When tetragonal Si5Ge [No. 119] is calculated with HSE, the calculated band-gap energy is 1.14 eV. We ran HSE on cubic potassium strontium uranium oxide K4SrU3O12 [No. 229] and found that its calculated band-gap energy is 4.00 eV. When triclinic rubidium mercury gallium fluoride RbHg2GaF8 [No. 2] is calculated with r²SCAN, the calculated band-gap energy is 2.73 eV. We ran HSE on V5Mo [P-3m1] (+1.2% biaxial strain in the (0001) plane) and found that its calculated band-gap energy is 0.00 eV. When hexagonal Zr-Zn-Sn compound ZrZnSn [No. 194] is calculated with HSE, the calculated band-gap energy is 0.00 eV. When monoclinic sodium gold carbide NaAuC2 [No. 12] is calculated with DSH+SOC, the calculated band-gap energy is 2.40 eV. We ran HSE on monoclinic C13H15Cl2NO [No. 4] and found that its calculated band-gap energy is 5.16 eV. We ran HSE on rhombohedral CsTcP2O8 [No. 148] and found that its calculated band-gap energy is 1.04 eV.